r²SCAN gives Sc5CoRu4 (P4/mmm) a log-log slope of magnetic moment versus volume of 2.39 and a bulk modulus of elasticity of 137 GPa. r²SCAN predicts that Pt9AuSn2 (P4/mmm) has a resistivity–mean free path product along the worst axis of 15.7 ×10⁻¹⁶ Ω m². DD-PBE0 gives NaSrTiNbO6 (F-43m) a computed minimum direct band gap of 3.104 eV. r2SCAN + SOC gives n-type carriers in lanthanum tantalate (LaTaO4) (Pbca) a Seebeck coefficient at 600 K and a carrier concentration of 1e+18 cm⁻³ of -608 μV/K, a Seebeck coefficient at 600 K and a carrier concentration of 1e+19 cm⁻³ of -410 μV/K, a Seebeck coefficient at 600 K and a carrier concentration of 1e+20 cm⁻³ of -212 μV/K and a Seebeck coefficient at 600 K and a carrier concentration of 1e+21 cm⁻³ of -44 μV/K. AM05 gives LiAl2B6 (P6/mmm) a cell volume per atom of 8.3 Å³/atom. r²SCAN gives Sr3YScAs4 (P4/nmm) a net magnetization of 0.00 μ_B/atom. r²SCAN gives MoIrNi (P21/m) (-0.5% biaxial strain in the (001) plane) a longest center-to-vertex distance in the Ni coordination polyhedron of 2.793 angstrom and a lattice strain Δd/d0 of the (001) planes of 0.496 %. r²SCAN predicts that Nb2Ir2In (P4/mbm) has a ΔEf of -0.48 eV/atom. HSE gives Ag replacing Zn adjacent to Cl replacing O in zinc oxide (ZnO) a magnetic moment (q = +1) of 1 Bohr magnetons and a magnetic moment (q = 0) of 0 Bohr magnetons. r²SCAN gives Sn substituting for Ir (site 2 of 4) in monoclinic BaIrO3 (C2/m) (1 in 6) a density of states N(E) averaged over approximately EF ± 0.4 eV of 0.326 states/eV per atom, a spin polarization ratio near the Fermi energy of -38.49 %, a total magnetic moment per cell of 2.999 Bohr magnetons and a maximum site-projected spin moment of 0.435 Bohr magnetons. r2SCAN+rVV10 with HSE06 band edges predicts that the C vacancy in C15H15NSe2 (P-1) (Wyckoff position 2i (0.19, 0.49, 0.4)) has a charge-state transition level (+2/0) referenced to the VBM of 0.37 eV and a charge-state transition level (+2/0) under the CBM of 3.42 eV. r2SCAN+rVV10 predicts that C2H8CaN8O6 (C2/c) has an electron effective mass of 20.00 m_0. r2SCAN with HSE06 band edges gives Ho replacing Th in Rb4ThMo4O16 (C2/c) an unpaired electron count excluding 4f shells at charge +1 of 0.00, an unpaired electron count excluding 4f shells at charge 0 of 1 and an unpaired electron count excluding 4f shells at charge -1 of 0.00. r2SCAN+rVV10 gives C7H12N2O6 (P21) an effective mass of holes in the a direction of 1.2 m_0 and a mh* along b of 35 m_0. DFT-LDA predicts that the Hf5NiSn3(11-20) surface (P63/mcm) (spin polarization neglected) has a surface energy of 1.81 J/m². r²SCAN gives Ag2Cr3SbS8 (R-3m) (remark: may be too low, without LO-TO splitting) a highest phonon frequency ω_max of 380 1/cm. r²SCAN predicts that Ho2Ni2Sn (P4/mbm) has an unscreened intraband plasma energy of 4.12 eV, a lowest principal unscreened plasma frequency of 3.32 eV, a lowest bulk plasmon energy of 15.08 eV, a localised surface plasmon Q factor (−ε1/ε2) for 633 nm light of 0.13, a solar absorptivity of the opaque material of 40 % and a VLT (10 nm film) of 25 %. r²SCAN gives Mg14MnBi (P-6m2) a shear modulus of elasticity of 20.0 GPa, an elastic modulus (E) of 51.8 GPa, a Poisson's ratio σ of 0.29, a mass density of 2.80 g/cm^3, a bulk modulus of elasticity of 41.4 GPa and an AU of 0.20. r2SCAN+U predicts that CaCdFeF6 (P42nm) has a number of 4d electrons per cadmium atom in filled states of 10, a normalized first moment of the occupied Cd 4d projected density of states about the VBM of -7.87 eV, a number of 3d electrons per iron atom in filled states of 6.1, a normalized first moment of the occupied Fe 3d projected density of states about the VBM of -3.29 eV, a number of 2p electrons per fluorine atom in filled states of 5.8 and a normalized first moment of the occupied F 2p projected density of states about the VBM of -4.98 eV. r2SCAN+rVV10 predicts that SrSeBr (Cmce) has an electric field gradient Vzz at Sr of 2.53 ×10²¹ V/m², an EFG asymmetry (Sr) of 0.59, an abs(CQ) for Sr of 18.7 MHz, a frequency of the uppermost Sr NQR line of 3.02 MHz, an electric field gradient Vzz at Se of 53.6 ×10²¹ V/m² and an EFG asymmetry (Se) of 0.22. r2SCAN+rVV10 gives the neutral Zn vacancy in CdZnTe2 (P-4m2) (zinc chemical potential at its upper limit) a defect formation energy of 2.54 eV. r²SCAN predicts that Sr2Ag7Al3 (P2/m) has an electric field gradient Vzz at Sr of 3.70 ×10²¹ V/m², an EFG asymmetry (Sr) of 0.36, an abs(CQ) for Sr of 27.3 MHz and a frequency of the uppermost Sr NQR line of 4.50 MHz. r²SCAN predicts that In5As3SO2 (Pmm2) (+1.6% uniaxial strain along [100]) has a cell volume per atom of 26.4 Å³/atom. r2SCAN with HSE06 band edges predicts that Li replacing Mg in bridgmanite (magnesium metasilicate) (remark: further charges may be stable) has a charge-state transition level (0/-1) referenced to the VBM of 1.47 eV and a charge-state transition level (0/-1) under the CBM of 6.46 eV. r²SCAN gives K3Sm(PO4)2 (P21/m) an axial strain εa (%) at a volume strain of 1% of 0.45, a per cent change in b-axis length for a unit-cell volume change of 1 per cent of 0.35 and a percentage change in lattice constant c for a volume change of 1% of 0.20. r²SCAN predicts that SrBiUO2 (I4mm) has a distance between the nearest uranium and oxygen atoms of 2.19 angstrom, a distance between the nearest strontium and oxygen atoms of 2.50 angstrom and a distance between the nearest bismuth and uranium atoms of 3.60 angstrom. r²SCAN gives BaGe3 (P63/mmc) a shear modulus of elasticity of 18.9 GPa, an elastic modulus (E) of 48.4 GPa, a Poisson's ratio σ of 0.28, a mass density of 5.66 g/cm^3, a bulk modulus of elasticity of 34.3 GPa and an AU of 0.30. HSE predicts that Al2GeS (I-42d) has a cell parameter a of 5.564 angstrom, a c-axis lattice parameter of 11.32 angstrom, a mass density of 3.008 g/cm^3, a mean nearest-neighbour distance of 2.423 angstrom, a minimum first-shell distance around S of 2.423 angstrom and a longest center-to-vertex distance in the S coordination polyhedron of 2.423 angstrom. r²SCAN predicts that Ti2CrIn (P4/mmm) has a mean Bader charge on titanium atoms of 0.93 e, a mean Bader charge on chromium atoms of -0.95 e and a mean Bader charge on indium atoms of -0.91 e. HISS predicts that B2 CoFe (-2.4% (110) biaxial strain) has a net magnetization of 2.49 μ_B/atom. As measured, unstrained CoFe (Pm-3m) has a saturation moment per atom of 2.42 μB (ordered alloy). r2SCAN+U gives LiCaVF6 (P312) a vanadium site moment of 1.54 Bohr magnetons. r²SCAN predicts that Nb2MoGe2 (P4/mbm) has a ΔEf of -0.33 eV/atom.